Computed values

NaInBr4 (space group P3m1), constrained to the AgInBr4 lattice by LDA (remark: doubtful: the gap is so narrow that the bands may be crossed or inverted) => theoretical band gap 0.10 eV
CuGaSSe (space group Cc), (010) surface, 7.7 Å film by PBEsol => surface energy 0.47 J/m2